DFT results

[r2SCAN meta-GGA] CaNiGe (Pnma, #62): volumetric mass density = 5.33 g/cm³, ΔE vs. competing phases = 47 meV atom⁻¹, E_coh = 4.08 eV per atom, D(EF) = 0.63 per eV per atom
[r²SCAN+rVV10] PdZr2S4 (P-3m1): volumetric mass density = 4.77 g/cm³, ΔE vs. competing phases = 25 meV atom⁻¹, E_coh = 5.62 eV per atom, D(EF) = 0.01 per eV per atom
[r2SCAN meta-GGA] Y4NiCu3Si4 (Pm, #6): volumetric mass density = 5.61 g/cm³, ΔE vs. competing phases = 31 meV atom⁻¹, E_coh = 5.02 eV per atom, D(EF) = 0.30 per eV per atom
[r2SCAN meta-GGA] EuPd2AuP (P4/nmm, #129): volumetric mass density = 10.40 g/cm³, ΔE vs. competing phases = 29 meV atom⁻¹, E_coh = 4.26 eV per atom, D(EF) = 0.65 per eV per atom
[r2SCAN meta-GGA] MgPtAu4 (Amm2, #38): volumetric mass density = 16.59 g/cm³, E_coh = 3.83 eV per atom, D(EF) = 0.19 per eV per atom
[r²SCAN+rVV10] Cs3KHgSe3 (P-62c, #190): volumetric mass density = 4.56 g/cm³, ΔE vs. competing phases = 61 meV atom⁻¹, E_coh = 2.61 eV per atom
[r²SCAN+rVV10] Cs3Sb2Br9 (P-3m1, #164): volumetric mass density = 4.40 g/cm³, ΔE vs. competing phases = -34 meV atom⁻¹, E_coh = 2.87 eV per atom
[r2SCAN meta-GGA] HgMn2O4 (I41/amd, #141): volumetric mass density = 7.29 g/cm³, ΔE vs. competing phases = 139 meV atom⁻¹, E_coh = 4.19 eV per atom